Calculated properties

formula; case; method; remark; (+4/+2) defect level above the top of the valence band [eV]
alpha-Al2O3; substitutional calcium impurity at the aluminum site next to a substitutional nitrogen impurity at the oxygen site; r2SCAN; "Ca_Al–N_O(+4) can rearrange into a lower defect; Ca_Al–N_O(+4) may not be converged; the host may rearrange around Ca_Al–N_O(+2); the host may rearrange around Ca_Al–N_O(+4)"; -0.45